DFT results

Within r2SCAN+SOC, Ti6PdSn2 [P-62m] is found to have a unit cell volume of 162.2 Å³, a number of atoms in the cell of 9 and a volume per atom of 18.02 Å³.

Mg3RuO6 [R-3] was studied in r2SCAN, where its unit cell volume (hexagonal axes, Z = 6) equals 640.8 Å³.

MnAg8 [I4/mmm] was studied in PET-OMat-S (machine-learned potential), where its unit cell volume (Z = 2) equals 316.5 Å³ and its volume per atom equals 17.59 Å³.

Within r2SCAN, Mg2WMoN4 [Pm] is found to have a unit cell volume (8 atoms) of 79.68 Å³.

Within r2SCAN, Ba2YCu2F11 [P32] is found to have a unit cell volume (Z = 3) of 694.1 Å³.

Within PBEsol, NiCo [P2/m] is found to have a unit cell volume of 124.8 Å³ and a number of atoms in the cell of 12.

CeSb2 [Cmce] was studied in r2SCAN+rVV10, where its unit cell volume equals 702.7 Å³ and its number of formula units Z equals 8.

Within PBEsol, half-Heusler ScNiSb is found to have a unit cell volume (Z = 4) of 219.2 Å³ and a volume per atom of 18.27 Å³.

Mg3Y6Al2In [Immm] was studied in PET-OMat-S (machine-learned potential), where its unit cell volume (24 atoms) equals 611.4 Å³ and its volume per atom equals 25.48 Å³.

Within revPBE, Na2Zn [I4/mcm] is found to have a unit cell volume of 334.2 Å³ and a number of formula units Z of 4.

cubic strontium titanate was studied in PBEsol, where its unit cell volume equals 58.79 Å³ and its number of formula units Z equals 1.

Within SCAN, InGaNSb [P3m1] is found to have a unit cell volume of 86.01 Å³ and a number of atoms in the cell of 4.

Within r2SCAN, RuBi2 [Fm-3m] is found to have a unit cell volume of 293.4 Å³, a number of formula units Z of 4 and a volume per atom of 24.45 Å³.

SrPb5Te6 [C2/m] was studied in MACE-MPA-0 (machine-learned potential), where its unit cell volume (24 atoms) equals 863.2 Å³.

platinum diselenide (PtSe2) [P-3m1] was studied in r2SCAN+D3, where its unit cell volume equals 63.06 Å³, its number of formula units Z equals 1 and its volume per atom equals 21.02 Å³.

Within PBEsol, MgCdTe2 [Pmn21] is found to have a unit cell volume (8 atoms) of 270.2 Å³ and a volume per atom of 33.77 Å³.

Within r2SCAN+rVV10, molybdenum sulfide selenide (MoSeS) [P3m1] is found to have a unit cell volume (Z = 3) of 173.9 Å³.

Within SevenNet-0 (machine-learned potential), NbWCo4 [F-43m] is found to have a unit cell volume (24 atoms) of 299.2 Å³.

Ti2PdGe2 [P4/mbm] was studied in r2SCAN, where its unit cell volume (10 atoms) equals 157.1 Å³ and its volume per atom equals 15.71 Å³.

LuBiO4 [I41/amd] was studied in HSE06+D3, where its unit cell volume equals 351.4 Å³, its number of atoms in the cell equals 24 and its volume per atom equals 14.64 Å³.

In2V2O7 [Cm] was studied in HSEsol, where its unit cell volume (22 atoms) equals 285.1 Å³ and its volume per atom equals 12.96 Å³.

Li8Ge [I4/mmm] was studied in r2SCAN (remark: doubtful), where its unit cell volume (Z = 2) equals 316.6 Å³ and its volume per atom equals 17.59 Å³.

Within vdW-DF-cx, HgCd2S2Se [P3m1] is found to have a unit cell volume of 161.7 Å³, a number of atoms in the cell of 6 and a volume per atom of 26.94 Å³.

Within LDA, Ca3Cu7Zn2 [R-3m] is found to have a unit cell volume (hexagonal axes, 36 atoms) of 543.0 Å³.